Sc5Ru4Cd [No. 123]; r²SCAN; ε′(633 nm) 4.7; ε″(633 nm) 12
BaAg6Sn4 [P-6m2]; r²SCAN; ε′(633 nm) -11; ε″(633 nm) 13
Ta5Ru [P4/mmm]; r²SCAN; ε′(633 nm) -5.2; ε″(633 nm) 24
SrCaPd2 [No. 225]; r²SCAN; ε′(633 nm) -11; ε″(633 nm) 11
Pt2Cu3Ga [No. 25]; r²SCAN; ε′(633 nm) -3.8; ε″(633 nm) 23
CuAuSi2 [P2/m]; r²SCAN; ε′(633 nm) 4.5; ε″(633 nm) 15
BaRhZn2In [No. 123]; r²SCAN; ε′(633 nm) 11; ε″(633 nm) 13
ScHf2Zr3N6 [No. 12]; r²SCAN; ε′(633 nm) -13; ε″(633 nm) 2.1
Ta2TeSe2 [No. 11]; r²SCAN; ε′(633 nm) 10; ε″(633 nm) 7.2
Sn3Sb [No. 123]; r²SCAN+rVV10; ε′(633 nm) -37; ε″(633 nm) 14
Ti4BiSb [No. 107]; r²SCAN; ε′(633 nm) 1.7; ε″(633 nm) 16
Li2Ni12P7 [No. 174]; r²SCAN; ε′(633 nm) -2.3; ε″(633 nm) 18
Sc2Fe3Ru [No. 194]; r²SCAN; ε′(633 nm) -3.0; ε″(633 nm) 21
AgMo6Te6 [No. 12]; r²SCAN+rVV10; ε′(633 nm) 18; ε″(633 nm) 14
Ti2N [No. 166]; r²SCAN; ε′(633 nm) 1.2; ε″(633 nm) 18
V2CrRu3 [No. 65]; r²SCAN; ε′(633 nm) 7.4; ε″(633 nm) 37
YNi2RuB [No. 123]; r²SCAN; ε′(633 nm) 5.5; ε″(633 nm) 30
BaZrSe3 [No. 20]; r²SCAN+rVV10; ε′(633 nm) 10; ε″(633 nm) 2.5
BaSrAuGe3 [No. 69]; r²SCAN; ε′(633 nm) 7.0; ε″(633 nm) 20
Sc2CoPtC [No. 123]; r²SCAN; ε′(633 nm) -1.2; ε″(633 nm) 16
FrPd2Cl8 [No. 10]; r²SCAN+rVV10; ε′(633 nm) 4.4; ε″(633 nm) 4.2
SrCu3Zn [No. 74]; r²SCAN; ε′(633 nm) -9.7; ε″(633 nm) 15
NiSbTe [No. 14]; r²SCAN; ε′(633 nm) 3.3; ε″(633 nm) 27
Sr2Pt2Sn [No. 15]; r²SCAN; ε′(633 nm) -0.08; ε″(633 nm) 16
SrNi3Cu9 [No. 12]; r²SCAN; ε′(633 nm) -6.9; ε″(633 nm) 18
Ti2V3Si4 [No. 14]; r²SCAN; ε′(633 nm) 1.5; ε″(633 nm) 18
CaNiCu [No. 8]; r²SCAN; ε′(633 nm) -5.7; ε″(633 nm) 15
LaRh6GeSb3 [No. 187]; r²SCAN; ε′(633 nm) 8.5; ε″(633 nm) 23
LuAl [No. 57]; r²SCAN; ε′(633 nm) -4.4; ε″(633 nm) 20
GdTaSi [P4/nmm]; r²SCAN; ε′(633 nm) 9.2; ε″(633 nm) 19
Sr4Zn3Si [No. 25]; r²SCAN; ε′(633 nm) -4.2; ε″(633 nm) 8.7
Nb5Te [No. 65]; r²SCAN; ε′(633 nm) -2.6; ε″(633 nm) 28